DFT results

crystal; symmetry; case; functional; remark; result
KSmS₂; R3̄m, rhombohedral; at 600 kelvin; r2SCAN+rVV10; -; "frequency ω at which the normalized cumulative κL of 100 nm grains reaches 50% 73 1/cm; frequency ω at which the normalized cumulative κL of 100 nm grains reaches 90% 133 1/cm"
Hf₅CN₄; C2/m, monoclinic; (110) face, thickness t = 12.1 Å; hybrid DFT (HSE06); -; density of electronic states g(E) within roughly 0.2 eV on either side of the Fermi level 0.227 states/eV per atom
La21Mn8C12Bi7; Fm-3m; -; DFT (r2SCAN); -; DOS at the Fermi level (SOC included) 0.35 per eV per atom
WOF₄ (tungsten(VI) oxytetrafluoride); I4, tetragonal; -; r2SCAN+rVV10; -; stiffness matrix element C16 2.6 GPa
HfTaSi; P4/nmm, tetragonal; -; PBEsol+SOC; -; calculated electronic band gap 0.00 eV
Sc₃Ru₂Ir; P3̄m1, trigonal; (101̄0) face, thickness t = 7.8 Å; r2SCAN+SOC; doubtful: it includes the strain energy of another functional's geometry; surface energy γ 2.31 J/m^2
Bi₂O₂(AsO₄); P2₁/c, monoclinic; -; DFT (r2SCAN); -; "distance to the convex hull 104 meV atom⁻¹; cohesive energy per atom 3.94 eV atom⁻¹; D_calc 7.74 g/cm^3; spin-orbit-corrected formation energy per atom -1.107 eV atom⁻¹"
Na₄HgI₄; I4/m, tetragonal; -; r2SCAN shifted to the HSE06 gap + SOC; -; "no(589 nm) 1.94; refractive index nc at 589 nm 1.91"
columbite cobalt(II) niobate; -; -; r2SCAN+U; -; "√⟨u_a²⟩ of Co at 298 K 0.078 Å; b-axis RMS displacement of Co at 298 K 0.074 Å; rms displacement of Co along c at 298 K 0.068 Å; √⟨u_a²⟩ of Nb at 298 K 0.063 Å; b-axis RMS displacement of Nb at 298 K 0.063 Å; rms displacement of Nb along c at 298 K 0.059 Å"
Y₃Ga₄Al₂; C2/m, monoclinic; -; DFT (r2SCAN); -; "position of the reflectivity dip 480 nm; reflectance at the dip 44 %"
PdSO₃ (palladium(II) sulfite); C2/m, monoclinic; -; hybrid DFT (HSE06); -; calculated band gap energy Eg of the free-standing monolayer 2.29 eV
La₆ReO₁₂; R3̄, rhombohedral; -; DFT (r2SCAN); -; saturation magnetization 0.038 T